DFT results

| compound | space group | method | result |
|---|---|---|---|
| Ni-Cu-Zn compound NiCuZn2 | #59 | r2SCAN | states at the Fermi level per eV per atom of its element (Ni 3d) 0.56; states at the Fermi level per eV per atom of its element (Cu 3d) 0.099; states at the Fermi level per eV per atom of its element (Zn 3d) 0.008 |
| K2Cd(SeO4)2·2H2O | P-1 | r2SCAN | elastic constant (C11) 53.6 GPa; elastic constant (C12) 20.3 GPa; elastic constant (C13) 39.7 GPa; elastic constant (C22) 52.4 GPa; elastic constant (C23) 17.1 GPa; elastic constant (C33) 69.8 GPa |